According to PBEsol, AlGaSb2 [No. 8] has a unit cell volume (24 atoms) of 691.4 Å³.

According to r2SCAN, Mg2AgZnHg2 [C2/m] has a unit cell volume of 238.6 Å³ and a number of atoms in the cell of 12.

According to PET-OMat-S (machine-learned potential), LaSc2Al3 [P4/mmm] has a unit cell volume (6 atoms) of 131.1 Å³ and a volume per atom of 21.85 Å³.

At the revPBE+D3(BJ) level, rock-salt CaS [No. 225] shows a unit cell volume (8 atoms) of 176.5 Å³.

At the PET-OMAD-S (machine-learned potential) level, RhMo3 [No. 223] shows a unit cell volume (Z = 2) of 119.4 Å³.

According to r2SCAN, TaZrB4 [No. 166] has a unit cell volume (hexagonal axes) of 360.4 Å³, a number of formula units Z of 6 and a volume per atom of 10.01 Å³.

According to PBEsol, HfZrGa [P63/mmc] has a unit cell volume (Z = 2) of 114.5 Å³.

According to PBE+D3(BJ), ScB2Sb3 [No. 187] has a unit cell volume (12 atoms) of 270.7 Å³.

At the r2SCAN+D3(BJ) level, Au3Cu [Pm-3m] shows a unit cell volume (4 atoms) of 64.38 Å³ and a volume per atom of 16.09 Å³.

According to r2SCAN, normal spinel SnMg2O4 [No. 227] has a unit cell volume of 630.0 Å³, a number of formula units Z of 8 and a volume per atom of 11.25 Å³.

According to PBE+D3, cubic BiLi3 has a unit cell volume of 289.6 Å³ and a number of atoms in the cell of 16.

At the PBEsol level, PdIrBaO6 [No. 149] shows a unit cell volume (Z = 1) of 134.0 Å³.

At the r2SCAN level, AuAgTe2 [No. 123] shows a unit cell volume (Z = 1) of 97.24 Å³.

According to r2SCAN, ZnCuSe2 [No. 156] has a unit cell volume of 513.4 Å³, a number of formula units Z of 6 and a volume per atom of 21.39 Å³.

At the r2SCAN level, HgTi [No. 123] shows a unit cell volume (Z = 1) of 37.20 Å³ and a volume per atom of 18.60 Å³.

According to r2SCAN, HgCdTe2 [No. 115] has a unit cell volume of 141.5 Å³ and a number of formula units Z of 1.

According to HSEsol, ScCuCaS3 [No. 11] has a unit cell volume (12 atoms) of 240.6 Å³ and a volume per atom of 20.05 Å³.

According to GAM, In4NAs3 [No. 25] has a unit cell volume of 214.2 Å³ and a number of atoms in the cell of 8.

According to r2SCAN, VZr2CN [No. 5] has a unit cell volume of 264.4 Å³ and a number of formula units Z of 4.

At the r2SCAN level, MgKHBr2 [No. 123] shows a unit cell volume of 116.3 Å³ and a number of atoms in the cell of 5.

According to SCAN, monoclinic WO2 [P21/c] has a unit cell volume (Z = 4) of 132.0 Å³ and a volume per atom of 11.00 Å³.

According to PET-OMat-S (machine-learned potential), SnGe [No. 216] has a unit cell volume of 239.9 Å³ and a number of formula units Z of 4.

At the PET-MAD-S 1.6 (machine-learned potential) level, AlB4N5 [No. 119] shows a unit cell volume (Z = 2) of 133.6 Å³ and a volume per atom of 6.680 Å³.

According to EAM (force field), Pt7Mo [No. 139] has a unit cell volume of 242.7 Å³ and a number of formula units Z of 2.